Calculated properties

* Pt2AlIBr6 (space group P-1): r2SCAN+D4 net magnetic moment 0.00 μB/formula unit
* ThPo5 (space group Cmcm): r2SCAN+D4 total magnetic moment per formula unit 0.00 μB
* CsPb2Po(CO3)F (space group R3m): HSEsol net moment 0.00 μB per formula unit
* TiReS2Se2 (space group P-6m2): vdW-DF (remark: another spin order may be lower) total magnetic moment 0.74 μB/formula unit